Within r2SCAN, ferric arsenate (FeAsO4) (P3121, no. 152) is found to have a magnetic moment per atom of 0.00 Bohr magnetons per atom.
ReAlSi (Imm2, no. 44) was studied in r2SCAN, where its magnetic moment per atom equals 0.00 Bohr magnetons per atom.
Ca3PbSe (Pm-3m, no. 221) was studied in r2SCAN+rVV10, where its magnetic moment per atom equals 0.00 Bohr magnetons per atom.
Within r2SCAN+rVV10, PrNdSb2 (R-3m, no. 166) (remark: 4f moments left out) is found to have a magnetic moment per atom of 0.00 Bohr magnetons per atom.
Within r2SCAN, LuZrPd2 (Fm-3m, no. 225) is found to have a magnetic moment per atom of 0.00 Bohr magnetons per atom.
GdY(PO4)2 (I-4m2, no. 119) was studied in r2SCAN (remark: the magnetic order is undecided), where its magnetic moment per atom equals 0.58 Bohr magnetons per atom.
Within r2SCAN, Zn3(SO4)2S (C2, no. 5) is found to have a magnetic moment per atom of 0.00 Bohr magnetons per atom.
Within r2SCAN, LiPbIrF6 (R3, no. 146) is found to have a magnetic moment per atom of 0.00 Bohr magnetons per atom.